Calculated properties

WC predicts that AgCuAl2S4 [I-42m, #121] (+1.5% biaxial strain in the (001) plane) has a theoretical band gap of 1.16 eV. r2SCAN+rVV10 predicts that Bi2PN [P-1, #2] has a theoretical band gap of 0.00 eV. HSE06 gives MgSnSi2O6 [R-3] (R3 order with 25% unlike pairs) a theoretical band gap of 2.76 eV. r²SCAN predicts that Ti4MoNi [P4/mmm] has a theoretical band gap of 0.00 eV. HSE06 predicts that Ca2SnGeTe4 [P2/m, #10] has a theoretical band gap of 1.57 eV. LDA+SOC gives B11 TiAu (+1% biaxial strain in the (001) plane) a theoretical band gap of 0.00 eV. r2SCAN+rVV10 gives Rb2Li2ThTe4 [C2/m] a theoretical band gap of 1.81 eV. r2SCAN+SOC gives Ag7AuIn2Sb [Cm, #8] a theoretical band gap of 0.00 eV. r²SCAN gives B4CO4 [I-4, #82] a theoretical band gap of 6.12 eV. HSE12 gives VFeF6 [R-3, #148] (+2% biaxial strain in the (0001) plane) (remark: doubtful: the cell's symmetry or starting geometry may have kept it from a lower structure) a theoretical band gap of 3.29 eV. r²SCAN gives ordered Sn0.5Ge0.5O2 [Cmmm, #65] (+1.5% biaxial strain in the (001) plane) a theoretical band gap of 1.60 eV. r²SCAN gives ordered La4Sn0.5Ge2.5 [I-4, #82] a theoretical band gap of 0.00 eV. r²SCAN predicts that BaCuOsO5 [C2/c, #15] has a theoretical band gap of 0.00 eV. r²SCAN gives Ca3NpO6 [R-3, #148] a theoretical band gap of 2.27 eV. HSE06 gives Ba3LaO4 [Pmn21, #31] a theoretical band gap of 0.00 eV. r²SCAN gives Ti10AlGa [C2/m] a theoretical band gap of 0.00 eV. HSE06 predicts that BaMg3Ag2 [P6/mmm] has a theoretical band gap of 0.00 eV. r2SCAN+SOC predicts that CdHg2Zn2Se5 [I-4m2, #119] (+2% biaxial strain in the (001) plane) has a theoretical band gap of 0.38 eV. HSE06 with spin-orbit coupling predicts that Rb2TiAs2 [Ibam, #72] has a theoretical band gap of 0.92 eV. LC-ωPBE predicts that MgGa2SiN4 [I-42m] has a theoretical band gap of 9.71 eV. r2SCAN+U+rVV10 predicts that Fr2NaMoCl6 [Fm-3m, #225] has a theoretical band gap of 3.48 eV. HSE06 predicts that In4Sb2S9 [P-3c1, #165] has a theoretical band gap of 1.46 eV. r²SCAN predicts that Na2Pt3O8 [C2/m, #12] has a theoretical band gap of 0.09 eV. HSE06 predicts that Hf3SiO8 [I-42m] has a theoretical band gap of 6.25 eV.